Calculations on a random alloy of Ca4Bi1.467As0.533O (space group I4/mmm) with HSE06 hybrid DFT yield a computed band gap with spin-orbit coupling of 1.12 eV, a computed least direct gap of 1.82 eV, a computed gap bowing of -0.02 eV and a bowing with spin-orbit coupling of 0.17 eV.
With r²SCAN+rVV10, we obtain for Sr6IrAu (space group C2/m) a computed band gap with spin-orbit coupling of 0.00 eV.
With r2SCAN meta-GGA, we obtain for YbCr₄Al₈ (space group I4/mmm) a computed band gap with spin-orbit coupling of 0.00 eV.
Calculations on Pd₂PtAu₂ (space group C2/m) with r2SCAN meta-GGA yield a computed band gap with spin-orbit coupling of 0.00 eV.